DFT results

According to GGA-PBEsol, Ca3O6W in R-3, #148 has a cell volume (hexagonal axes) of 826.3 Å³ and a number of atoms in the cell of 60.
At the HSE level, AuSnY in P6_3mc, #186 shows a cell volume of 140.4 Å³ and a number of atoms in the cell of 6.
At the r²SCAN level, AuBaInO4 in C2/c, #15 shows a cell volume (Z = 4) of 434.0 Å³.
At the r²SCAN level, Ti7GeV16O56 in R-3 shows a cell volume (hexagonal axes, 240 atoms) of 3684 Å³.